First-principles data

Hf₂ZrMn₉ in R3̄m, no. 166
functional: r2SCAN
energy above hull (E_hull): 52 meV atom⁻¹
cohesive energy (E_coh): 4.04 eV atom⁻¹
density of states at the Fermi level: 0.64 per eV per atom
Sommerfeld constant without mass enhancement: 18.2 mJ/(mol K²)
D_calc: 8.34 g/cm^3
heat of formation with spin-orbit effects included: -0.088 eV atom⁻¹

ScPtIn2 in Cmcm
functional: r2SCAN
energy above hull (E_hull): 39 meV atom⁻¹
cohesive energy (E_coh): 4.38 eV atom⁻¹
density of states at the Fermi level: 0.41 per eV per atom
Sommerfeld constant without mass enhancement: 3.84 mJ/(mol K²)
D_calc: 9.45 g/cm^3
heat of formation with spin-orbit effects included: -0.751 eV atom⁻¹

IrPt2Cu in Cmmm
functional: r2SCAN
energy above hull (E_hull): 40 meV atom⁻¹
cohesive energy (E_coh): 5.67 eV atom⁻¹
density of states at the Fermi level: 0.68 per eV per atom
Sommerfeld constant without mass enhancement: 6.40 mJ/(mol K²)
D_calc: 18.93 g/cm^3
heat of formation with spin-orbit effects included: -0.075 eV atom⁻¹

LaRuAl4Si2 in P4/mmm
functional: r2SCAN
energy above hull (E_hull): 5 meV atom⁻¹
cohesive energy (E_coh): 4.82 eV atom⁻¹
density of states at the Fermi level: 0.35 per eV per atom
Sommerfeld constant without mass enhancement: 6.64 mJ/(mol K²)
D_calc: 4.60 g/cm^3